Computed values

With r²SCAN + spin-orbit coupling, we obtain for CB electrons in Al₂GeO₅ (No. 63) a maximum S²σ/τ at 300 K of 2.8 ×10¹⁰ W/(m K² s), a maximum S²σ/τ at 600 K of 7.5 ×10¹⁰ W/(m K² s) and a maximum S²σ/τ at 900 K of 14 ×10¹⁰ W/(m K² s).
With r²SCAN + spin-orbit coupling, we obtain for holes in Rb₂S₃ (rubidium sulfide) (No. 36) a maximum S²σ/τ at 300 K of 7.4 ×10¹⁰ W/(m K² s), a maximum S²σ/τ at 600 K of 7.8 ×10¹⁰ W/(m K² s) and a maximum S²σ/τ at 900 K of 6.9 ×10¹⁰ W/(m K² s).
With HSE06 hybrid DFT, we obtain for holes in alpha-SmB₃O₆ a maximum S²σ/τ at 300 K of 10 ×10¹⁰ W/(m K² s), a maximum S²σ/τ at 600 K of 24 ×10¹⁰ W/(m K² s) and a maximum S²σ/τ at 900 K of 33 ×10¹⁰ W/(m K² s).
With r²SCAN + spin-orbit coupling, we obtain for CB electrons in diamond cubic Sn (remark: The undoped crystal's own electrons and holes change the coefficient by 10 μV/K or more up to 10¹⁹ per cm³ at 300 K, up to 10²⁰ at 600 K and up to 10²⁰ at 900 K, and the second set's often at heavier doping and lower temperature too. Those values hang on the overlap, and on giving electrons and holes the same relaxation time. r2SCAN can close a real gap. HSE06 gives these bands no gap) a maximum S²σ/τ at 300 K of 10 ×10¹⁰ W/(m K² s), a maximum S²σ/τ at 600 K of 33 ×10¹⁰ W/(m K² s) and a maximum S²σ/τ at 900 K of 63 ×10¹⁰ W/(m K² s).
With r²SCAN + spin-orbit coupling, we obtain for CB electrons in Sr₂Ca₂Bi₂Se (strontium calcium bismuth selenide) (No. 139) (remark: The undoped crystal's own electrons and holes change the coefficient by 10 μV/K or more up to 10¹⁸ per cm³ at 900 K, and the second set's often at heavier doping and lower temperature too. Those values hang on the gap, and on giving electrons and holes the same relaxation time. r2SCAN usually makes a gap too narrow. HSE06 gives these bands a gap of 0.48 eV) a maximum S²σ/τ at 600 K of 18 ×10¹⁰ W/(m K² s) and a maximum S²σ/τ at 900 K of 31 ×10¹⁰ W/(m K² s).
Calculations on electrons in Zn3WN4 (Pmn21) with r²SCAN + spin-orbit coupling yield a maximum S²σ/τ at 300 K of 17 ×10¹⁰ W/(m K² s), a maximum S²σ/τ at 600 K of 32 ×10¹⁰ W/(m K² s) and a maximum S²σ/τ at 900 K of 37 ×10¹⁰ W/(m K² s).
With r²SCAN + spin-orbit coupling, we obtain for holes in ZrSe₂ (zirconium selenide) (No. 166) (remark: The undoped crystal's own electrons and holes change the coefficient by 10 μV/K or more up to 10¹⁹ per cm³ at 600 K and up to 10¹⁹ at 900 K, and the second set's often at heavier doping and lower temperature too. Those values, of which some even have their sign reversed, hang on the gap, and on giving electrons and holes the same relaxation time. r2SCAN usually makes a gap too narrow. HSE06 gives these bands a gap of 0.71 eV) a peak τ-scaled power factor σS²/τ at 300 K under the constraint abs(S) ≥ 100 μV K⁻¹ of 7.9 ×10¹⁰ W/(m K² s).
Calculations on CB electrons in Zn₃InGaO₆ (zinc indium gallium oxide) (No. 160) with r²SCAN + spin-orbit coupling yield a maximum S²σ/τ at 300 K of 1.9 ×10¹⁰ W/(m K² s), a maximum S²σ/τ at 600 K of 5.3 ×10¹⁰ W/(m K² s) and a maximum S²σ/τ at 900 K of 9.6 ×10¹⁰ W/(m K² s).
With HSE06 + spin-orbit coupling, we obtain for CB electrons in Cs₂Cd(SeO₃)₂ (No. 166) a maximum S²σ/τ at 300 K of 4.2 ×10¹⁰ W/(m K² s), a maximum S²σ/τ at 600 K of 10 ×10¹⁰ W/(m K² s) and a maximum S²σ/τ at 900 K of 15 ×10¹⁰ W/(m K² s).
Calculations on CB electrons in Li₈N₂Se (No. 109) with HSE06 + spin-orbit coupling yield a peak τ-scaled power factor σS²/τ at 300 K under the constraint abs(S) ≥ 100 μV K⁻¹ of 2.3 ×10¹⁰ W/(m K² s), a peak τ-scaled power factor σS²/τ at 600 K under the constraint abs(S) ≥ 100 μV K⁻¹ of 6.4 ×10¹⁰ W/(m K² s) and a peak τ-scaled power factor σS²/τ at 900 K under the constraint abs(S) ≥ 100 μV K⁻¹ of 34 ×10¹⁰ W/(m K² s).
Calculations on holes in LaAu₃Sc₄O₁₂ (lanthanum gold scandium oxide) (No. 204) with r²SCAN + spin-orbit coupling yield a maximum S²σ/τ at 300 K of 27 ×10¹⁰ W/(m K² s), a maximum S²σ/τ at 600 K of 28 ×10¹⁰ W/(m K² s) and a maximum S²σ/τ at 900 K of 26 ×10¹⁰ W/(m K² s).
Calculations on CB electrons in stannite Cu₂CdSnTe₄ with r²SCAN + spin-orbit coupling (remark: The undoped crystal's own electrons and holes change the coefficient by 10 μV/K or more up to 10¹⁹ per cm³ at 300 K, up to 10¹⁹ at 600 K and up to 10²⁰ at 900 K, and the second set's often at heavier doping and lower temperature too. Those values hang on the gap, and on giving electrons and holes the same relaxation time. r2SCAN usually makes a gap too narrow. HSE06 gives these bands a gap of 0.51 eV) yield a maximum S²σ/τ at 300 K of 3.8 ×10¹⁰ W/(m K² s), a maximum S²σ/τ at 600 K of 10 ×10¹⁰ W/(m K² s) and a maximum S²σ/τ at 900 K of 16 ×10¹⁰ W/(m K² s).
With HSE06 + spin-orbit coupling, we obtain for CB electrons in beta-CdC₂O₄ a maximum S²σ/τ at 300 K of 15 ×10¹⁰ W/(m K² s), a maximum S²σ/τ at 600 K of 29 ×10¹⁰ W/(m K² s) and a maximum S²σ/τ at 900 K of 33 ×10¹⁰ W/(m K² s).
Calculations on CB electrons in Ca₂GeB₂O₇ (No. 113) with HSE06 + spin-orbit coupling yield a maximum S²σ/τ at 300 K of 3.2 ×10¹⁰ W/(m K² s), a maximum S²σ/τ at 600 K of 8.9 ×10¹⁰ W/(m K² s) and a maximum S²σ/τ at 900 K of 16 ×10¹⁰ W/(m K² s).
Calculations on CB electrons in RbAu(SO₄)₂ (No. 2) with HSE06 + spin-orbit coupling (remark: The electrons are so heavy that they may hop rather than move in bands, which the calculation assumes) yield a maximum S²σ/τ at 300 K of 5.1 ×10¹⁰ W/(m K² s), a maximum S²σ/τ at 600 K of 3.8 ×10¹⁰ W/(m K² s) and a maximum S²σ/τ at 900 K of 2.8 ×10¹⁰ W/(m K² s).
With r²SCAN + spin-orbit coupling, we obtain for holes in monoclinic NdNbO₄ a maximum S²σ/τ at 300 K of 14 ×10¹⁰ W/(m K² s), a maximum S²σ/τ at 600 K of 26 ×10¹⁰ W/(m K² s) and a maximum S²σ/τ at 900 K of 32 ×10¹⁰ W/(m K² s).